Calculated properties

[r²SCAN shifted to the HSE06 gap] SrPdCr2O8 (#147): calculated excess of the optical onset over the energy gap = 0.39 eV, optical absorption edge at 10 μm⁻¹ (direct transitions only) = 3.03 eV, α_direct at λ = 589 nm = 0.00 per μm, limiting efficiency of a 0.5-micrometre-thick solar cell based on the direct absorption spectrum = 5.0 %
[r²SCAN] PtSnO4 (#13), (120) surface: specific surface energy = 1.69 J/m2
[r²SCAN+rVV10 with HSE06 band edges] LaSeF(10-10) covered by LaH2(110) (remark: this method failed a lab check: a barrier's change between two metals on one substrate): Schottky barrier to the conduction band = -0.19 eV, Schottky barrier to the valence band = 2.64 eV
[r²SCAN+rVV10] Ac2O2Te (I4/mmm), (001) surface (remark: may be polar): specific surface energy = 1.70 J/m2
[r²SCAN] Li2CdUS4 (#10): electron effective mass = 4.20 m_0
[r²SCAN] lanthanum orthoantimonate (#15): effective mass of electrons at an angle of 3° to the crystallographic c axis = 0.40 m_0, m_e* along b = 0.54 m_0, electron eff. mass (3° off the (100) normal) = 0.55 m_0
[r²SCAN] Yb3Cu6Sn5 (Immm): single-crystal elastic constant C11 = 154 GPa, single-crystal elastic constant C12 = 53.0 GPa, single-crystal elastic constant C13 = 56.2 GPa, single-crystal elastic constant C22 = 122 GPa, single-crystal elastic constant C23 = 60.3 GPa, single-crystal elastic constant C33 = 117 GPa
[r²SCAN] K2NaAlGeS5 (#1): shear modulus of elasticity = 6 GPa, Young modulus = 14 GPa
[GGA-PBEsol] Cs2SbOF5 (#107): electron effective mass = 0.81 m_0
[r²SCAN] α-Sr2Cu(BO3)2, (21-1) surface, terminated by O (out of BO2) over O (out of BO), B (out of BO), BO (out of BO2) and Sr2O2: specific surface energy = 0.78 J/m2
[HSE] trirubidium hydrogen diselenate (#12): calculated band-gap energy = 5.95 eV
[r²SCAN with HSE06 band edges] cesium nitrite (#152), interstitial Li, in equilibrium with the host's decomposition products: formation energy for E_F in the middle of the band gap = 0.87 eV